| Crystal | Space group | Theory | Result |
|---|---|---|---|
| tetragonal AgCs5Cl4 | No. 139 | PBEsol+D3(BJ) | volume of the unit cell (20 atoms) 802.1 Å³ |
| cubic TlNaCl3 | No. 225 | rSCAN | volume of the unit cell (Z = 8) 1346 Å³ |
| orthorhombic Hg3Ni6V2Ta | No. 65 | HISS+SOC | volume of the unit cell 329.9 Å³; number of atoms in the cell 24 |
| rhombohedral BiSbSTe2 | No. 160 | PET-MAD-S 1.6+D3(BJ) (machine-learned potential) | volume of the unit cell (hexagonal axes) 458.3 Å³; number of formula units Z 3 |
| tetragonal Pt3NiCo2Sc6 | No. 107 | PBEsol | volume of the unit cell (Z = 2) 387.2 Å³; volume per atom 16.13 Å³ |
| monoclinic InRbS2 | No. 15 | MS2 | volume of the unit cell (Z = 16) 1919 Å³; volume per atom 29.98 Å³ |
| marcasite iron ditelluride | No. 58 | PBEsol | volume of the unit cell 122.2 Å³; number of atoms in the cell 6 |
| chalcopyrite copper aluminum selenide | - | r2SCAN+rVV10 | volume of the unit cell (Z = 4) 341.8 Å³ |
| orthorhombic W3TaSi8 | No. 71 | PET-OMat-S (machine-learned potential) | volume of the unit cell 334.6 Å³; number of formula units Z 2 |
| TiWC | P3m1 | PBEsol | volume of the unit cell (Z = 1) 36.94 Å³ |
| rhombohedral graphite (carbon) | No. 166 | rev-vdW-DF2 | volume of the unit cell (hexagonal axes, 6 atoms) 52.21 Å³; volume per atom 8.702 Å³ |
| monoclinic Sc5YN6 | No. 12 | r2SCAN | volume of the unit cell 286.6 Å³; number of formula units Z 2 |
| ThOHI | R-3m | LDA | volume of the unit cell (hexagonal axes, 24 atoms) 451.8 Å³; volume per atom 18.82 Å³ |
| tetragonal Sr2MgTeO6 | No. 123 | r2SCAN+D4 | volume of the unit cell (Z = 1) 128.1 Å³ |
| monoclinic Ge2ZrTiO8 | No. 10 | MACE-MPA-0 (machine-learned potential) | volume of the unit cell (12 atoms) 130.3 Å³ |
| orthorhombic Cu2MoNbTi2 | No. 51 | r2SCAN | volume of the unit cell (Z = 2) 179.2 Å³; volume per atom 14.93 Å³ |